[HSE06 hybrid DFT] Cs4KGeAs3 [Pnma, #62]: net magnetic moment = 0.00 μB/formula unit
[r2SCAN meta-GGA] BaVO3 [P21/m] (remark: another spin order may be lower): net moment = 1.0 μB/formula unit
[r2SCAN meta-GGA] Li2MgHf2N4 [Pm]: magnetic moment = 0.00 μB/formula unit
[r2SCAN+rVV10] Y6B7F6 [C2/m, #12]: total magnetic moment = 0.00 μB per formula unit
[r2SCAN meta-GGA] GeIrO4 [P2/m, #10]: total spin moment per formula unit = 0.00 μB
[r2SCAN meta-GGA] NaNpF6 [Fm-3m, #225] (remark: the magnetic order is undecided): magnetic moment per formula unit = 2.0 μB
[r2SCAN meta-GGA] Ba2IrCuO6 [I4/m, #87] (remark: doubtful; other calculations of this phase find no net moment): total spin moment = 2.81 μB per formula unit
[r2SCAN meta-GGA] Zr5Fe4Co [P4/mmm, #123]: net magnetic moment per formula unit = 0.00 μB
[r2SCAN+U] TaV3O8 [C2, #5]: magnetic moment = 4.00 μB/formula unit
[r2SCAN+rVV10] CoZr4N5 [I4/m, #87] (remark: not the ground state): net magnetic moment = 2.42 μB per formula unit
[r2SCAN meta-GGA] LaRh6In4 [P-6m2]: magnetic moment per formula unit = 0.00 μB
[r2SCAN+SOC] Magnéli phase V9O17: net moment = 11.00 μB/formula unit
[BEEF-vdW] InMnSn [P4/nmm, #129] (remark: other calculations of this phase find no net moment): magnetic moment = 3.43 μB per formula unit
[PBE+U] NaMnW2O8 [P2/c, #13]: magnetic moment = 0.00 μB per formula unit
[DFT (PBE)] ZrCoP [Pnma]: total spin moment per formula unit = 0.00 μB
[r2SCAN+U] Ac3NiGa2O9 [P-3m1, #164]: magnetic moment = 1.00 μB/formula unit
[r2SCAN meta-GGA] Ir6Sn3Ge2B2 [P-62m, #189]: total spin moment = 0.00 μB per formula unit
[BEEF-vdW] EuGe2P2 [R-3m] (remark: another spin order may be lower): total magnetic moment = 7.00 μB per formula unit
[r2SCAN-L] V2HfMoO8 [Cmm2, #35] (remark: another spin order may be lower): total magnetic moment = 2.19 μB per formula unit
[r2SCAN meta-GGA] Li3Ir2 [R-3m]: magnetic moment = 0.00 μB per formula unit
[r2SCAN meta-GGA] Li2InGa [P6_3/mmc, #194]: net magnetic moment = 0.00 μB/formula unit
[r2SCAN+rVV10] MgInAlS4 [I-4, #82]: total spin moment = 0.00 μB per formula unit
[r2SCANh] LiBa2InO4 [I-4, #82]: magnetic moment per formula unit = 0.00 μB
[r2SCAN meta-GGA] Ni7Ir [Fm-3m, #225]: magnetic moment per formula unit = 6.1 μB
[r2SCAN0] LaRu4P12 [Im-3]: magnetic moment = 0.59 μB/formula unit
[HSEsol] Cs17Pr18CuS36 [Amm2, #38] (remark: 4f moments left out): magnetic moment = 0.00 μB/formula unit
[r2SCAN meta-GGA] Cu2Re3Se6 [C2/c, #15]: net moment = 0.00 μB/formula unit
[HSE06 hybrid DFT] Pb15NiS32 [C2, #5]: net moment = 2.00 μB/formula unit
[r2SCAN+U+rVV10] layered LiVO2 (remark: the magnetic order is undecided): magnetic moment = 0.00 μB per formula unit
[r2SCAN meta-GGA] Fe6Rh7Ga [R-3, #148]: total spin moment = 26.55 μB/formula unit
[r2SCAN+U] Na2SrCo(PO4)2 [P2_1/c, #14] (remark: the magnetic order is undecided): total magnetic moment = 0.00 μB/formula unit
[DFT (PBE)] Mn3B4 [Immm, #71]: net magnetic moment per formula unit = 2.1 μB